{"compound": "orthorhombic Ca8Zn6CdSn", "space_group": "#65", "method": "DFT (r2SCAN)", "ΔHf [eV/atom]": -0.32}
{"compound": "Ca4NdO(BO3)3", "space_group": "Cm", "method": "DFT (r2SCAN)", "remark": "4f levels left out", "convex hull distance ΔE_hull [meV/atom]": 0.0, "density [g cm⁻³]": 3.60}
{"compound": "trigonal Sr3Pt", "space_group": "#149", "system": "potassium substituting for strontium, 1 in 18", "method": "r2SCAN+SOC", "remark": "doubtful: it includes the strain energy of another functional's geometry", "substitutional energy [eV]": 0.97}
{"compound": "orthorhombic SrCa2ZnSe4", "space_group": "#63", "method": "r2SCAN+rVV10", "Vzz at the Sr nucleus [×10²¹ V/m²]": -2.56, "ηQ(Sr)": 0.08, "absolute value of eQV_zz/h at the strontium nucleus [MHz]": 18.9, "highest zero-field quadrupole resonance frequency of the Sr nuclei [MHz]": 3.15, "Vzz at the Ca nucleus [×10²¹ V/m²]": 1.54, "ηQ(Ca)": 0.04}
{"compound": "orthorhombic V12Pt3Si", "space_group": "#47", "method": "DFT (r2SCAN)", "cell volume per atom [A^3/atom]": 13.5}
{"compound": "rhombohedral chromic sulphate", "space_group": "#148", "method": "optB88-vdW", "local spin moment on Cr [μ_B]": 2.37}
{"compound": "trigonal Cr2SnBi4", "space_group": "#164", "method": "r2SCAN+rVV10", "density [g cm⁻³]": 9.07, "decomposition energy (negative if stable) [meV/atom]": 56, "cohesive energy Ec [eV/atom]": 2.97, "D(EF) [per eV per atom]": 0.33}
{"compound": "orthorhombic Hf3Se", "space_group": "#63", "system": "(010)-oriented surface", "method": "DFT (r2SCAN)", "specific surface energy [J/m2]": 1.38}
{"compound": "cubic ZrVF6", "space_group": "#225", "system": "temperature: 800", "method": "PET-OMat", "CTE anisotropy Δα (max − min over a, b and c) between 300 K and 800 K, from MD using a universal MLIP [ppm/°C]": 0.0}
{"compound": "monoclinic MgSrO4", "space_group": "#12", "system": "at 12 GPa", "method": "M11", "calculated direct band gap [eV]": 10.62}
{"compound": "tetragonal Ca4ReN5", "space_group": "#79", "method": "DFT (r2SCAN)", "calculated energy gap [eV]": 1.82}
{"compound": "BaGeTeO6", "space_group": "P312", "system": "Te vacancy", "method": "DD-RSH-CAM", "(-2/-4) defect level above the top of the valence band [eV]": 6.12, "(-2/-4) defect level below the bottom of the conduction band [eV]": 0.94, "(-4/-6) defect level above the top of the valence band [eV]": 6.81, "(-4/-6) defect level below the bottom of the conduction band [eV]": 0.24}
{"compound": "tetragonal FeCo3Al4", "space_group": "#123", "system": "(Co_Fe + Fe_Co) defect complex, charge: 0", "method": "DFT (r2SCAN)", "total energy change on exchanging the positions of two nearby atoms [eV]": 0.24}
{"compound": "monoclinic ordered Ba0.5Sr2.5As2", "space_group": "#12", "method": "r2SCAN+rVV10", "me*[100] [m₀]": 0.40, "electron mass parallel to the b-axis [m₀]": 0.51, "c-axis electron effective mass [m₀]": 0.77}
{"compound": "GdCr2Al20", "space_group": "Fd-3m", "method": "DFT (r2SCAN)", "elastic constant C11 [GPa]": 167, "elastic constant C12 [GPa]": 55.2, "elastic constant C44 [GPa]": 62.1}
{"compound": "Zn2NCl", "space_group": "I-42d", "method": "r2SCAN shifted to the HSE06 gap", "refractive index for 589 nm light polarised normal to the c axis": 2.16, "index of refraction for c-polarized light (589 nm)": 2.10}